With DFT-PBE, we obtain for KTiPI (space group R3m) a net magnetization of 0.2 μB/atom.

With DFT (r2SCAN), we obtain for Zr3Ti2Ir3 (space group P6_3/mcm) a ΔH_f of -0.9 eV/atom.